Simulation summary

r2SCAN+rVV10 predicts that face-centered cubic Al(100)/chalcopyrite CaGeN2(001) (remark: this method failed a lab check: work of separation) has a work of separation per unit area of 2.26 J/m^2.
r2SCAN+rVV10 predicts that monoclinic NbSb2(001)/rhombohedral Ga2O3(01-12) (remark: this method failed a lab check: work of separation) has a work of separation per unit area of 2.31 J/m^2.
r2SCAN+rVV10 gives P41212 Ti5Si4(100) on Fm-3m Li2S(111) (remark: this method failed a lab check: work of separation) a work of separation per unit area of 1.13 J/m^2.
r2SCAN+rVV10 predicts that P63/mmc Ru(0001) on P-3m1 Hf2N2S(0001) (remark: this method failed a lab check: work of separation) has a work of separation per unit area of 2.60 J/m^2.
r2SCAN+rVV10 gives P-3m1 Nd2O2Se(0001) on P3121 BaZnO2(10-10) a work of separation per unit area of 1.19 J/m^2, a shortest film–substrate distance of 1.93 angstrom and an interface dipole barrier of 0.06 eV.
r2SCAN+rVV10 predicts that P-4m2 InGaP2(100) [zincblende (110)] on P-4m2 Ga2AsP(100) [zincblende (110)] has a work of separation per unit area of 2.00 J/m^2, a shortest film–substrate distance of 2.34 angstrom and an interface dipole barrier of 0.129 eV.
r2SCAN+rVV10 gives tetragonal TiAl(001)/monoclinic Ga4GeO8(001), coincidence cell 2 (remark: this method failed a lab check: work of separation) a work of separation per unit area of 3.85 J/m^2.
r2SCAN+rVV10 gives orthorhombic PdSe2(001)/monoclinic NdS2(100) a work of separation per unit area of 0.59 J/m^2, a shortest film–substrate distance of 3.29 angstrom and an interface dipole barrier of -0.38 eV.